Calculated properties

Crystal & Symmetry & Method & Unit cell volume (10 atoms) [Å³] & Volume per atom [Å³] \\
\hline
scandium nickel silicide Sc$_2$Ni$_2$Si & #71 & HSE06 & 152.4 & 15.24 \\